{"formula": "WMo3S8", "sg": "Pmm2", "xc": "GFN1-xTB (tight binding)", "remark": "doubtful: it relaxed to a cell whose proportions differ from the given one's by over 8%", "unit cell volume [Å³]": 210.9, "number of formula units Z": 1}
{"formula": "In5P2As3", "sg": "I-4m2", "xc": "GFN1-xTB (tight binding)", "unit cell volume [Å³]": 548.8, "number of formula units Z": 2}
{"formula": "RbAuCl3", "sg": "Pm-3m", "xc": "r²SCAN+rVV10", "unit cell volume (5 atoms) [Å³]": 129.7, "volume per atom [Å³]": 25.93}
{"formula": "antiperovskite Ca3NBi", "sg": "Pm-3m", "xc": "PBE", "volume of the unit cell [Å³]": 119.0, "number of formula units Z": 1}
{"formula": "NbRuCu2", "sg": "P4/mmm", "xc": "LDA", "volume of the unit cell (Z = 1) [Å³]": 52.14}
{"formula": "ordered Cd0.8Zn0.2S", "sg": "I-4", "xc": "HSE06", "volume of the conventional unit cell (20 atoms) [Å³]": 486.1, "volume per atom [Å³]": 24.30}
{"formula": "Ca2NbO4", "sg": "Pbam", "xc": "r²SCAN+rVV10", "unit cell volume (14 atoms) [Å³]": 178.1, "volume per atom [Å³]": 12.72}
{"formula": "Ge3S2SeTe3", "sg": "R3", "xc": "rVV10", "unit cell volume (hexagonal axes, Z = 3) [Å³]": 727.8}
{"formula": "orthorhombic platinum silicide", "xc": "PBEsol", "volume of the unit cell [Å³]": 119.1, "number of formula units Z": 4}
{"formula": "HfNb4SnC4", "sg": "R3m", "xc": "r2SCAN", "cell volume V (hexagonal axes) [Å³]": 399.3, "number of atoms in the cell": 30}
{"formula": "Cu4PtO5", "sg": "C2/m", "xc": "r²SCAN+U+rVV10", "volume of the unit cell (Z = 4) [Å³]": 459.2}
{"formula": "NbAg5Sn2", "sg": "Pmm2", "xc": "r2SCAN", "cell volume (8 atoms) [Å³]": 151.7}
{"formula": "bcc molybdenum", "xc": "revPBE+D3", "unit-cell volume (2 atoms) [Å³]": 30.18}
{"formula": "YGaAs2", "sg": "P-4m2", "xc": "LDA", "unit cell volume (4 atoms) [Å³]": 107.4}
{"formula": "Pb2AlTaO6", "sg": "Fm-3m", "xc": "r²SCAN+rVV10", "cell volume [Å³]": 478.9, "number of atoms in the cell": 40}
{"formula": "BaPbZr2O6", "sg": "P4/mmm", "xc": "SevenNet-l3i5 (machine-learned potential)", "conventional cell volume (10 atoms) [Å³]": 151.8}
{"formula": "TiCl2 (titanium dichloride)", "sg": "Fm-3m", "xc": "PBEsol", "cell volume V [Å³]": 229.0, "number of formula units Z": 4, "volume per atom [Å³]": 19.08}
{"formula": "RbMo2Br7", "sg": "C2", "xc": "r²SCAN+rVV10", "volume of the conventional unit cell (20 atoms) [Å³]": 592.6}
{"formula": "Ba3In4Ge2", "sg": "C2/m", "xc": "r2SCAN", "unit cell volume (18 atoms) [Å³]": 593.5}
{"formula": "CaGeN2", "sg": "R-3m", "xc": "PET-OMat-S (machine-learned potential)", "unit cell volume (hexagonal axes, Z = 3) [Å³]": 217.2}
{"formula": "Be2SeS", "sg": "P-4m2", "xc": "PBEsol", "unit cell volume [Å³]": 62.04, "number of formula units Z": 1}
{"formula": "SrZnTe2", "sg": "I-42d", "xc": "HSE06+D3", "cell volume V (Z = 4) [Å³]": 488.8, "volume per atom [Å³]": 30.55}
{"formula": "BaMgTiO4", "sg": "I-4", "xc": "r2SCAN", "unit cell volume [Å³]": 237.2, "number of atoms in the cell": 14, "volume per atom [Å³]": 16.94}
{"formula": "AgTaO3 (silver tantalate)", "sg": "C2/m", "xc": "PET-OMAD-S+D3(BJ) (machine-learned potential)", "conventional cell volume [Å³]": 252.8, "number of atoms in the cell": 20}